First-principles data

Task: estimate the DFT-PBE result for Au₃Cu₃Sn₂ (P6̄m2).
Answer: unit cell volume (8 atoms) 141.7 Å³

Q: What does DFT-r2SCAN give for HfNiZn2 (Cmcm)?
A: The unit cell volume (Z = 4) is 236.2 Å³.

Task: estimate the r2SCAN+SOC result for Ba₂Zn₄Al₂SiGe (Amm2).
Answer: conventional cell volume 434.4 Å³, number of formula units Z 2 and volume per atom 21.72 Å³

Q: What does WC give for GaAl₂As₃ (I4̄m2)?
A: The unit cell volume is 278.0 Å³ and the number of formula units Z is 2.

Task: estimate the DFT-PBEsol result for Pb₂CGe (P4̄m2).
Answer: unit cell volume 98.79 Å³ and number of atoms in the cell 4

Q: What does DFT-r2SCAN give for CuAu-ordered AlGaAs₂?
A: The unit cell volume is 91.69 Å³ and the number of formula units Z is 1.

Q: What does DFT-r2SCAN give for CaWN₂ (P6₃/mmc)?
A: The conventional cell volume is 89.76 Å³, the number of atoms in the cell is 8 and the volume per atom is 11.22 Å³.

Q: What does LAK give for B1 rubidium iodide?
A: The unit-cell volume is 397.0 Å³, the number of formula units Z is 4 and the volume per atom is 49.63 Å³.

Task: estimate the BEEF-vdW result for Ti2W (I4/mmm).
Answer: unit cell volume 99.90 Å³ and number of formula units Z 2

Task: estimate the PBEsol+D3(BJ) result for antimony(III) bromide (C2/m).
Answer: volume of the unit cell 499.0 Å³ and number of atoms in the cell 16

Task: estimate the vdW-DF3-opt2 result for Pt₅Se₄ (P2₁/c).
Answer: unit cell volume 339.5 Å³, number of atoms in the cell 18 and volume per atom 18.86 Å³

Q: What does PBE+D3 give for Cu3SbP2Cl2 (Fmm2)?
A: The volume of the conventional unit cell is 653.2 Å³, the number of atoms in the cell is 32 and the volume per atom is 20.41 Å³.